When Al2Sr2Si3 (C2/m, monoclinic) is calculated with r2SCAN, the line resistivity at 8 nm linewidth and 300 K (square cross-section, r2SCAN with any spin-orbit coupling correction) is 77.7 μΩ·cm, the τ_Drude (300 K, r2SCAN, SOC-corrected where applicable) is 11.8 fs, the ρ_ph(77 K) from Ziman's formula (r2SCAN, with any SOC correction) is 12.96 μΩ·cm, the Drude plasma energy at the r2SCAN level, with any correction for the spin-orbit interaction is 2.11 eV, the d ln ρ_e-ph/dT at T = 300 K (r2SCAN, SOC-corrected where applicable) is 0.377 % per K and the resistivity anisotropy ρ_max/ρ_min (r2SCAN, with any spin-orbit correction) is 3.18.